First-principles data

Calculations on ordered Cd0.25Zn0.75Se (I-42m) (bands: hse06, direction: fastest, kelvin: 300, field: 100, length: 50) with ensemble Monte Carlo (on r2SCAN's valleys corrected by HSE06) yield a peak electron drift velocity of 1.86 10⁷ cm/s, an E-field to attain 90% of max. electron velocity of 21 kV/cm, an electron peak-velocity field of 27 kV/cm, a (v_peak − vd(2E_peak))/v_peak for electrons of 33 %, a drift velocity of electrons in an electric field of 100 kV/cm of 0.86 10⁷ cm/s and a mean electron energy ⟨E⟩ (F = 100 kV/cm) of 1.361 eV.